Simulation summary

compound & symmetry & system & functional & remark & result \\
\hline
InRhCa4(1-20) surface & P-1, #2 & - & r²SCAN & - & work function 2.91 eV \\
IrNi4Fe & Cmmm, #65 & - & r²SCAN & - & bulk modulus 229 GPa \\
HfSSe & - & 2D sheet, bilayer, 0° twist, Se atop S & rev-vdW-DF2 & - & binding energy of the two layers 0.195 J/m² \\
MoV6Ge & Cmmm, #65 & - & r²SCAN & - & interband ε2 (3 eV) 27; interband ε2 (5 eV) 11 \\
SrInAs & P3m1 & - & r2SCAN+rVV10 & - & distance to the next valence band 1.38 eV \\
VCrCa2O6 & P21/c, #14 & - & r2SCAN+U & - & volume 10.6 Å³/atom \\
Na2B2ZrO6 & R-3m, #166 & - & r²SCAN & - & hole mass (harmonic mean over directions) 1.702 m_e \\
Ho2HgO4 & C2/m & - & r²SCAN & - & bulk over shear modulus 2.35; longitudinal sound speed 4.56 km/s; transverse sound speed 2.38 km/s; mean sound speed 2.66 km/s; Debye temperature 324 K; minimum lattice thermal conductivity 0.87 W/(m K) \\
Ca2Ta2O7 (calcium pyrotantalate) & C2/m, #12 & oxygen self-interstitial, at the allowed chemical potentials that minimize its formation energy & r2SCAN with HSE06 band edges & - & formation energy with Fermi level in mid gap 1.60 eV \\
P42/mnm MgF2(100) on Fm-3m ZrN(100) & - & - & r2SCAN+rVV10 & this method missed its lab check & static permittivity of the film's bulk crystal along the normal 5.29; electronic permittivity of the film's bulk crystal along the normal 1.96 \\
scheelite-type strontium molybdate(VI) & I41/a, #88 & lithium at the strontium position & HSE06 & - & transition level above valence band (+1/-1) 1.07 eV; transition level below conduction band (+1/-1) 4.17 eV \\
Bi2K5Rb & P3m1, #156 & - & r2SCAN+rVV10 shifted to the HSE06 gap & - & refractive index at long wavelengths 2.80; electronic permittivity 7.84; refractive index at 589 nm 2.79; birefringence at long wavelengths 0.189; birefringence at 589 nm 0.495; onset of direct absorption at 1 per μm 0.63 eV \\
AgCrF6 & P-1 & - & r2SCAN+U & - & energy above hull 0.0 meV/atom; density 4.41 g/cm³ \\
Tl2ZrF6 & P-3m1 & +3% biaxial strain in the (0001) plane & r²SCAN & - & mean electronic relative permittivity 2.848; long-wavelength refractive index (mean over directions) 1.688; birefringence (extraordinary less ordinary index) -0.039 \\
Cu2AgZn6 & C2/m & - & r²SCAN & - & elastic constant (C44) 78.5 GPa; elastic constant (C55) 53.1 GPa; elastic constant (C66) 88.7 GPa; elastic constant (C15) -30.5 GPa; elastic constant (C25) -2.8 GPa; elastic constant (C35) 24.1 GPa \\
In9Mg2Ba3 & Immm, #71 & - & r²SCAN & - & plasma frequency 3.36 eV; rms Fermi velocity 5.63 ×10⁵ m/s; resistivity times mean free path 26.9 ×10⁻¹⁶ Ω m²; lowest plasma frequency 2.81 eV; highest plasma frequency 4.02 eV; resistivity times mean free path along best axis 21.0 ×10⁻¹⁶ Ω m² \\